HSE06 run on monoclinic UZr3S4Se4 in Pm (remark: doubtful: it includes the strain energy of another functional's geometry) finished: energy of mixing from USSe and ZrSSe in the Pnma structure = 21.35 meV/atom